DFT results

G0W0@r2SCAN (with r2SCAN's spin-orbit coupling added) predicts that BeGe2N4Zn [No. 7] has a computed spin-orbit-corrected G0W0 minimum direct gap of 4.25 eV and a computed energy of the minimum direct gap above Eg in G₀W₀ with SO coupling of 0.00 eV.